DFT results

formula  space group  theory  result
SrZn$_2$AlSn  I4mm  DFT (r2SCAN)  cell volume V (Z = 2) 225.3 Å³
Y$_2$MgMoO$_6$  P2$_1$/c  DFT (r2SCAN)  cell volume V 233.0 Å³; number of atoms in the cell 20
GeGa$_2$S$_4$  C2/m  PET-MAD-S 1.6 (machine-learned potential)  unit-cell volume (14 atoms) 298.5 Å³
NbMo$_2$Al  Ama2  PET-MAD-S 1.6 (machine-learned potential)  volume of the conventional unit cell 254.7 Å³; number of atoms in the cell 16; volume per atom 15.92 Å³
Pt$_2$Ti$_{13}$N$_{12}$  R$\bar{3}$m  DFT (r2SCAN)  conventional cell volume (hexagonal axes, 81 atoms) 824.6 Å³
TlLaCd$_3$Se$_5$  P3m1  r²SCAN+rVV10  volume of the conventional unit cell (10 atoms) 297.6 Å³
B2 TiNi  -  BEEF-vdW  volume of the unit cell 27.52 Å³; number of atoms in the cell 2
Ba2SnWO6  R3  DFT (r2SCAN)  unit cell volume (hexagonal axes, 30 atoms) 507.0 Å³
Li$_2$MoO$_3$(TeO$_3$)  P2$_1$/c  revPBE  volume of the conventional unit cell 535.2 Å³; number of atoms in the cell 40
HfSe$_2$I$_2$  C2/m  r²SCAN+D3(BJ)-ATM  unit cell volume 653.1 Å³; number of atoms in the cell 20
AgMoBrCl6  P1  r²SCAN+rVV10  unit cell volume 248.6 Å³; number of formula units Z 1
Dy$_6$Ni$_{17}$Si$_6$  Fm$\bar{3}$m  DFT (r2SCAN)  cell volume (Z = 4) 1592 Å³
K$_2$Ge$_2$Cl$_3$Br$_3$  P$\bar{4}$m2  PET-OMAD-S (machine-learned potential)  unit cell volume 297.1 Å³; number of formula units Z 1; volume per atom 29.71 Å³
ScInN  P3m1  DFT (r2SCAN)  volume of the conventional unit cell 93.36 Å³; number of atoms in the cell 6
NaAcTc2O8  I-4  DFT (r2SCAN)  unit-cell volume 348.7 Å³; number of atoms in the cell 24; volume per atom 14.53 Å³
InCu$_2$Bi  Pmmn  WC  unit cell volume (8 atoms) 159.0 Å³
Sr$_2$YTaO$_6$  I4/m  DFT (r2SCAN)  cell volume V (Z = 2) 282.6 Å³
In3AsS3  Cm  DFT (r2SCAN)  cell volume V 393.7 Å³; number of formula units Z 2
TaNb$_2$Mo$_3$  Cmmm  DFT (PBEsol)  unit cell volume (12 atoms) 195.7 Å³
Pt$_2$Ge  I4/mmm  r²SCAN+D3(BJ)-ATM  unit-cell volume 98.86 Å³; number of formula units Z 2; volume per atom 16.48 Å³
InS  P$\bar{1}$  SevenNet-0+D3(BJ) (machine-learned potential)  volume of the conventional unit cell 92.83 Å³; number of formula units Z 2
Pd$_3$Ga  Pm$\bar{3}$m  SevenNet-l3i5 (machine-learned potential)  unit-cell volume (4 atoms) 60.68 Å³; volume per atom 15.17 Å³
SnGe$_2$Se$_3$  Cm  DFT (PBEsol)  unit cell volume (12 atoms) 280.9 Å³
PbMg$_3$V$_{16}$O$_{36}$  I4  r²SCAN+U  unit-cell volume (Z = 2) 1315 Å³
GaP  P6$_3$/mmc  rev-vdW-DF2  unit cell volume 98.86 Å³; number of atoms in the cell 4
Sn2TeSe3  Pmn21  r²SCAN+rVV10  unit cell volume 333.8 Å³; number of formula units Z 2
Mg$_2$SiO$_4$  P$\bar{3}$m1  DFT (r2SCAN)  unit cell volume 145.9 Å³; number of formula units Z 2
MgPdAg$_{14}$  Amm2  DFT (r2SCAN)  cell volume (32 atoms) 548.2 Å³; volume per atom 17.13 Å³
In$_4$Ga$_3$N$_2$As$_5$  R3m  PET-OMAD-S (machine-learned potential)  conventional cell volume (hexagonal axes, Z = 3) 939.0 Å³
Na$_2$O  Pnma  DFT (r2SCAN)  volume of the conventional unit cell 153.8 Å³; number of formula units Z 4
NaPt$_2$Al  P6$_3$/mmc  DFT (r2SCAN)  unit-cell volume (8 atoms) 138.1 Å³; volume per atom 17.26 Å³
Sc$_5$SiS$_4$  I4/m  DFT (PBEsol)  unit cell volume 352.0 Å³; number of atoms in the cell 20; volume per atom 17.60 Å³